- In2AlGaMg2O8 in Pm: DFT-PBE conventional cell volume 165.1 Å³, number of atoms in the cell 14
- Cs3BaSiAsS3 in P1: HSE06+D3 conventional cell volume 563.9 Å³, number of formula units Z 2